First-principles data

- ordered GeTe0.8Se0.2 (space group R3m): r²SCAN+D4 crystallographic density Dx 5.86 g/cm^3
- LaTe3 (space group Cmcm): PBEsol clean-limit coherence length 936 nm, product λ⟨ω²⟩ of EPC constant and mean square phonon frequency 57 meV², superconducting gap variation over the Fermi surface 86 %, intrinsic London penetration depth 44 nm, logarithmic average phonon frequency ω_log 9.2 meV